We ran HSE06 hybrid DFT on a neutral H interstitial in Ba4SbS2 (space group P21/m) (28-atom cell, from the pure elements) (remark: doubtful: it includes the strain energy of another functional's geometry) and found that its formation enthalpy is -1.32 eV.
We ran r2SCAN meta-GGA on Sc3ZnC (space group Imma) and found that its Bader partial charge averaged over Sc sites is 1.53 e, its Bader partial charge averaged over Zn sites is -2.19 e and its Bader partial charge averaged over C sites is -2.40 e.
When Ga substituting for Zn (site 4 of 5) in Zn8S5Se3 (space group Pmm2) (1 in 16) is calculated with r2SCAN+SOC (remark: doubtful: it includes the strain energy of another functional's geometry), the ΔE_sub is 1.84 eV.
We ran r2SCAN meta-GGA on a self-trapped electron polaron in LiAlGe (space group F-43m) (remark: no self-trapped carrier was found) and found that its EST is 0.00 eV.
We ran r2SCAN meta-GGA on HgPbSe2 (space group Cm) (external pressure of 4 GPa) and found that its lowest q = 0 optical phonon frequency ν_opt (minus sign if imaginary) is 21.81 cm-1.
When V_Te in Cd2ZnTe3 (space group Cc) (Wyck. 4a, frac. coords. 0.14 0.08 0.38) is calculated with r2SCAN+rVV10 with HSE06 band edges (remark: further charges may be stable), the zero-phonon line (ZPL) for hole capture at q = +1 is 1.15 eV and the classical nonradiative hole-trapping barrier (defect charge +1 before capture) is 0.00 eV.
When ZrTi2N (space group C2/m) is calculated with derived from r2SCAN and from the RPA on formation and cohesion (on r2SCAN's orbitals), the absolute difference between the RPA and DFT formation energies is 0.085 eV atom⁻¹.
We ran r2SCAN+rVV10 on La3AuN (space group Pnma) and found that its N 2p orbital occupancy per atom is 3.9 and its normalized first moment of the occupied N 2p projected density of states about EF is -2.96 eV.
We ran r2SCAN meta-GGA on BaF4 (space group P2_1/m) and found that its G is 22.9 GPa, its Young's modulus is 61.4 GPa, its Poisson's ratio is 0.34, its crystallographic density Dx is 5.04 g/cc, its bulk modulus under hydrostatic loading is 63.1 GPa and its universal elastic anisotropy index is 3.0.
When CoPd3Ge4 (space group Pm) is calculated with r2SCAN meta-GGA, the incompressibility is 133 GPa.
We ran r2SCAN+U on a configurationally random alloy of Sr3V1.25Ti0.75O7 (space group I4/mmm) and found that its mixing energy per atom (ΔE_mix) is -3.4 meV/atom, its solid-solution interaction parameter W is -0.086 eV per shared site, its crystallographic density Dx is 5.16 g/cc and its deviation from Vegard's law, (V − V_Vegard)/V_Vegard is 0.0 %.
We ran HSE06+SOC on mobile electrons in Cu3NbSeS3 (space group R3m) and found that its thermoelectric power (TEP) at 300 K with doping of 1e+18 per cubic centimetre is -612 μV/K, its thermoelectric power (TEP) at 300 K with doping of 1e+19 per cubic centimetre is -414 μV/K, its thermoelectric power (TEP) at 300 K with doping of 1e+20 per cubic centimetre is -222 μV/K and its thermoelectric power (TEP) at 300 K with doping of 1e+21 per cubic centimetre is -76 μV/K.
When CuCrZrS4 (space group Cm) is calculated with r2SCAN shifted to the HSE06 gap, the index of refraction at 16° to the a-axis for a wavelength of 589 nm is 3.54, the principal refractive index at 589 nm (axis inclined 24° to c) is 3.75 and the index of refraction along b at a wavelength of 589 nm is 3.77.
When F on O's site in Mg2GeO4 (space group Pnma) (site 8d at 0.16 0.52 0.27) is calculated with r2SCAN with HSE06 band edges (remark: further charges may be stable), the zero-phonon line (ZPL) for hole capture at q = -1 is 4.20 eV, the Franck-Condon shift dFC for capture of a hole by a center of charge -1 is 1.45 eV, the mean phonon energy Eph for capture of a hole by the -1 charge state is 60 meV, the lower bound on the Huang–Rhys factor S for hole capture in charge state -1 is 24.3, the classical nonradiative hole-trapping barrier (defect charge -1 before capture) is 1.31 eV and the photoluminescence peak energy for radiative recombination of a valence-band hole with the defect in charge state -1 is 2.75 eV.
When La2Ir5Si4 (space group Fmmm) is calculated with r2SCAN meta-GGA, the La 5d PDOS at EF (states/eV/La atom) is 0.62, the La 4f PDOS at EF (states/eV/La atom) is 0.092, the Ir 5d PDOS at EF (states/eV/Ir atom) is 0.31 and the Si 3p PDOS at EF (states/eV/Si atom) is 0.30.
We ran r2SCAN+rVV10 on CsKNpCl6 (space group P-31c) and found that its hole effective density of states (Nv) at 300 K is 1.3e+21 per cm³, its E(VB) − E(VB−1) in the spin channel of the valence-band maximum is 0.00 eV and its E_VBM − E_VBM(opposite spin) is 0.98 eV.